{"compound": "CoF₂(110) on top of Cu₂HgSiS₄(110)", "method": "r2SCAN+rVV10", "work of separation (WoS) [J m⁻²]": 0.382, "minimum distance across the interface d_min [angstrom]": 2.06, "interface dipole barrier [eV]": 0.167}
{"compound": "ZnTe(110) on top of PdSe₂(001)", "method": "r2SCAN+rVV10", "work of separation (WoS) [J m⁻²]": 0.23, "minimum distance across the interface d_min [angstrom]": 3.41, "interface dipole barrier [eV]": -0.14}
{"compound": "Pb(001) in contact with TiC(001)", "method": "r2SCAN+rVV10", "interfacial cleavage energy [J m⁻²]": 0.960, "W_adh (upper limit 2 × metal surface energy) [J m⁻²]": 0.933, "wetting angle θ [deg]": 0, "equilibrium interface separation d_eq [angstrom]": 2.44}
{"compound": "Re(0001) in contact with N-terminated Ta₂N(11−21)", "method": "r2SCAN+rVV10", "interfacial cleavage energy [J m⁻²]": 3.61, "W_adh (upper limit 2 × metal surface energy) [J m⁻²]": 3.61, "wetting angle θ [deg]": 82.8, "equilibrium interface separation d_eq [angstrom]": 1.39}
{"compound": "Fddd TiSi2(111) on P4/nmm TmOI(001)", "method": "r2SCAN+rVV10", "remark": "this method failed a lab check: work of separation", "work of separation (WoS) [J m⁻²]": 0.284}
{"compound": "GaP(110) on top of HfSe₃(001), fit 2", "method": "r2SCAN+rVV10", "work of separation (WoS) [J m⁻²]": 0.246, "minimum distance across the interface d_min [angstrom]": 3.44, "interface dipole barrier [eV]": 0.130}
{"compound": "YOF(0001) on top of AlGa₃N₄(010) [wurtzite (11-20)]", "method": "r2SCAN+rVV10", "work of separation (WoS) [J m⁻²]": 0.724, "minimum distance across the interface d_min [angstrom]": 1.74, "interface dipole barrier [eV]": -1.05}
{"compound": "OsSi(100) on top of trigonal SiO₂(01-11), fit 3", "method": "r2SCAN+rVV10", "work of separation (WoS) [J m⁻²]": 1.28, "minimum distance across the interface d_min [angstrom]": 1.73, "interface dipole barrier [eV]": -0.481}
{"compound": "hexagonal MoTe₂(0001) on top of Rb₂S(111)", "method": "r2SCAN+rVV10", "work of separation (WoS) [J m⁻²]": 0.221, "minimum distance across the interface d_min [angstrom]": 3.59, "interface dipole barrier [eV]": 1.30}
{"compound": "TiIr₃(110) on top of trigonal Si₃N₄(10-10)", "method": "r2SCAN+rVV10", "remark": "this method failed a lab check: work of separation", "work of separation (WoS) [J m⁻²]": 3.36}
{"compound": "MgTe₂O₅(010) on top of Pd₃P₂S₈(0001)", "method": "r2SCAN+rVV10", "work of separation (WoS) [J m⁻²]": 0.13, "minimum distance across the interface d_min [angstrom]": 2.80, "interface dipole barrier [eV]": 0.92}
{"compound": "R-3m KLuS2(10-14) on Pm-3m BaSnO3(100)", "method": "r2SCAN+rVV10", "work of separation (WoS) [J m⁻²]": 1.98, "minimum distance across the interface d_min [angstrom]": 2.41, "interface dipole barrier [eV]": 0.480}